{"compound": "Ge1 S1 Th1", "space_group": "I4/mmm", "method": "HSE", "calculated energy band gap [eV]": 0.00}
{"compound": "Be1 Pb3 S4", "space_group": "R-3m", "method": "r²SCAN", "calculated energy band gap [eV]": 0.00}